First-principles data

Within r2SCAN+rVV10, 1T-HfTe2 (P-3m1) is found to have an isobaric heat capacity at 300 K of 74.1 J/(mol K), a specific heat c at T = 300 K of 0.171 J/g·K and an electronic heat capacity of 0.3 J/(mol K).
FeCo3 (Fm-3m) was studied in r2SCAN, where its isobaric heat capacity at 300 K equals 94.8 J/(mol K), its specific heat c at T = 300 K equals 0.408 J/g·K and its electronic heat capacity equals 2.4 J/(mol K).
cubic TaW (Fd-3m, cubic) was studied in r2SCAN, where its isobaric heat capacity at 300 K equals 49.2 J/(mol K), its specific heat c at T = 300 K equals 0.135 J/g·K and its electronic heat capacity equals 1.0 J/(mol K).
Within r2SCAN, orthorhombic Ti5B6 (Cmmm, orthorhombic) is found to have an isobaric heat capacity at 300 K of 190 J/(mol K), a specific heat c at T = 300 K of 0.627 J/g·K and an electronic heat capacity of 3 J/(mol K).
Within r2SCAN, Ni20Ga3B6 (Fm-3m) is found to have an isobaric heat capacity at 300 K of 638 J/(mol K), a specific heat c at T = 300 K of 0.440 J/g·K and an electronic heat capacity of 9 J/(mol K).
Al (Fm-3m) was studied in r2SCAN, where its isobaric heat capacity at 300 K equals 23.4 J/(mol K), its specific heat c at T = 300 K equals 0.867 J/g·K and its electronic heat capacity equals 0.3 J/(mol K). In experiments on it, the heat capacity is 24.6 J/(mol K) (298 K).
L12 TiAl3 (Pm-3m, cubic) was studied in r2SCAN, where its isobaric heat capacity at 300 K equals 90.4 J/(mol K), its specific heat c at T = 300 K equals 0.702 J/g·K and its electronic heat capacity equals 1.6 J/(mol K). Experimentally, TiAl3 (I4/mmm) has a heat capacity of 98.38 J/(mol K) (298 K).
Within r2SCAN, hexagonal TiCuSn (P6_3mc, hexagonal) is found to have an isobaric heat capacity at 300 K of 72.3 J/(mol K), a specific heat c at T = 300 K of 0.315 J/g·K and an electronic heat capacity of 1.2 J/(mol K).
Within r2SCAN, cubic Ti7SiN8 (Fm-3m, cubic) is found to have an isobaric heat capacity at 300 K of 307 J/(mol K), a specific heat c at T = 300 K of 0.645 J/g·K and an electronic heat capacity of 5 J/(mol K).
rhombohedral Zr3O (R-3c, rhombohedral) was studied in r2SCAN, where its isobaric heat capacity at 300 K equals 90.8 J/(mol K), its specific heat c at T = 300 K equals 0.313 J/g·K and its electronic heat capacity equals 1.2 J/(mol K).
AlB2-type NbB2 (P6/mmm, hexagonal) was studied in r2SCAN, where its isobaric heat capacity at 300 K equals 50.4 J/(mol K), its specific heat c at T = 300 K equals 0.441 J/g·K and its electronic heat capacity equals 0.6 J/(mol K). In experiments on it, the heat capacity is 48 J/(mol K) (hexagonal).
hexagonal Sc5Ge3 (P6_3/mcm, hexagonal) was studied in r2SCAN, where its isobaric heat capacity at 300 K equals 192.0 J/(mol K), its specific heat c at T = 300 K equals 0.434 J/g·K and its electronic heat capacity equals 3.2 J/(mol K).